DFT results

SrAcIn2 [Fm-3m] by r2SCAN meta-GGA -> calculated density 6.62 g/cm³, signed distance to the hull of all other phases (positive above) 37 meV/atom, cohesion energy 3.08 eV/atom, density of states at the Fermi level 0.67 per eV per atom
Co15Ni2Sn [P4/mmm] by r2SCAN meta-GGA -> calculated density 9.17 g/cm³, cohesion energy 4.63 eV/atom, density of states at the Fermi level 0.61 per eV per atom
TiNbTc2 [Fm-3m] by r2SCAN meta-GGA -> calculated density 9.08 g/cm³, signed distance to the hull of all other phases (positive above) -9 meV/atom, cohesion energy 6.43 eV/atom, density of states at the Fermi level 0.77 per eV per atom
Ba5Sb3O [I4/mcm] by r2SCAN meta-GGA -> calculated density 5.23 g/cm³, signed distance to the hull of all other phases (positive above) 14 meV/atom, cohesion energy 3.95 eV/atom
Mg2CdNi3Zn2 [Immm] by r2SCAN meta-GGA -> calculated density 6.989 g/cm³, mean NN distance 2.561 Å, unit cell dimension a 3.389 Å, lattice parameter b 4.050 Å, unit-cell edge length c 16.19 Å, mean Ni-site bond distance (CN = 12) 2.722 Å
MgZn4Te5 [P3m1] by r²SCAN+rVV10 -> calculated density 5.27 g/cm³, signed distance to the hull of all other phases (positive above) 17 meV/atom, cohesion energy 2.72 eV/atom
Mg5Hg3S8 [P3m1] by r2SCAN meta-GGA -> calculated density 4.249 g/cm³, mean NN distance 2.480 Å, unit cell dimension a 4.090 Å, unit-cell edge length c 26.43 Å, mean Mg-site bond distance (CN = 4) 2.467 Å
Ba2Zn3In5 [Ibam] by r2SCAN meta-GGA -> calculated density 6.56 g/cm³, signed distance to the hull of all other phases (positive above) 24 meV/atom, cohesion energy 2.49 eV/atom, density of states at the Fermi level 0.38 per eV per atom
Cu2HgZrS2Te2 [C2] by r2SCAN meta-GGA -> calculated density 6.017 g/cm³, mean NN distance 2.436 Å, unit cell dimension a 13.19 Å, lattice parameter b 5.847 Å, unit-cell edge length c 5.881 Å, lattice angle β of the conventional cell 116.0 °
RbCaVI2Cl4 [C2], spins alternating (010) planes by DFT (PBEsol) -> calculated density 3.180 g/cm³, mean NN distance 2.589 Å
ReTe2Cl12 [P-1] by r²SCAN+rVV10 -> calculated density 3.56 g/cm³, signed distance to the hull of all other phases (positive above) -16 meV/atom, cohesion energy 2.77 eV/atom
V8Al4CN3 [P-3m1] by r2SCAN meta-GGA -> calculated density 5.07 g/cm³
LiHf2H6 [Immm] by r2SCAN meta-GGA -> calculated density 8.09 g/cm³, signed distance to the hull of all other phases (positive above) -2 meV/atom, cohesion energy 3.65 eV/atom, density of states at the Fermi level 0.17 per eV per atom
NbPtAg4 [F-43m] by r2SCAN meta-GGA -> calculated density 11.62 g/cm³, mean NN distance 2.779 Å, unit cell dimension a 7.438 Å, mean Ag-site bond distance (CN = 6) 2.630 Å
amorphous Al0.61B0.33Si0.06OxNy (N/(N+O) = 0.39) by r²SCAN+rVV10 (remark: a learned potential made the glass) -> mass density (ρ) 2.767 g/cm³, E 146.811 GPa, average cation coordination number 3.882, average nearest-neighbor bond length 1.725 Å, formation energy per atom -2.219 eV/atom
amorphous Zr61Ni29B10 by r2SCAN meta-GGA (remark: a learned potential made the glass) -> mass density (ρ) 6.918 g/cm³, average coordination number 11.923, average nearest-neighbor bond length 2.923 Å, formation energy per atom -0.229 eV/atom